Calculated properties

| Formula | Space group | Theory | Result |
|---|---|---|---|
| NiPd2RhFe4 | P4/mmm | AM05 | volume of the conventional unit cell (Z = 1) 99.46 Å³ |
| Al4PSb3 | Pmm2 | PET-OMAD-S (machine-learned potential) | volume of the conventional unit cell 213.0 Å³; number of atoms in the cell 8 |
| NiNaO2 | P3121 | HSE06 | volume of the conventional unit cell (12 atoms) 153.5 Å³ |
| Mg3Fe4V6O24 | P-1 | r²SCANh | volume of the conventional unit cell 456.6 Å³; number of formula units Z 1; volume per atom 12.34 Å³ |
| tetragonal perovskite TiBaO3 | - | SevenNet-0 (machine-learned potential) | volume of the conventional unit cell (5 atoms) 67.91 Å³ |
| ScGeNO2 | Imma | SevenNet-l3i5+D3(BJ) (machine-learned potential) | volume of the conventional unit cell 202.5 Å³; number of atoms in the cell 20; volume per atom 10.12 Å³ |
| Pb3Zn2Se5 | R3m | r²SCAN+rVV10 | volume of the conventional unit cell (hexagonal axes) 813.2 Å³; number of atoms in the cell 30 |
| C49-TiSi2 | - | vdW-DF-cx | volume of the conventional unit cell (12 atoms) 170.8 Å³ |
| Bi2Ag4O5 | Pnna | r2SCAN | volume of the conventional unit cell (44 atoms) 727.8 Å³; volume per atom 16.54 Å³ |
| Rh3Sc2Y | P4/mmm | r2SCAN | volume of the conventional unit cell 105.8 Å³; number of atoms in the cell 6 |
| NbBa2LaO6 | P4/mmm | r2SCAN | volume of the conventional unit cell (10 atoms) 167.1 Å³ |
| Pt2Sr | Fd-3m | r2SCAN | volume of the conventional unit cell 478.3 Å³; number of atoms in the cell 24 |